First-principles data

* Ag2CdSiTe2Se2 (Fmm2), (113) surface, ending in Te over Si, from the bulk band edges: r2SCAN+rVV10 conduction band minimum below the vacuum level 4.60 eV
* Y3BiO7 (P-1), Mg on Y's site, site 2i at 0.46 0.99 0.25: DD-RSH-CAM (+1/−1) charge transition level above the VBM 1.80 eV, (+1/−1) charge transition level below the CBM 2.40 eV
* Rb4PbGe3Br12 (Im-3m): r2SCAN+rVV10 E above hull 51 meV atom⁻¹, atomisation energy per atom 3.03 eV/atom, calculated density 4.16 g cm⁻³, E_form (SOC) -1.193 eV/atom
* VWO4(100) surface (Cmmm), outermost layer O, subsurface VWO2: DFT (r2SCAN) vertical relaxation of surface oxygen (negative towards the centre of the slab) -0.02 Å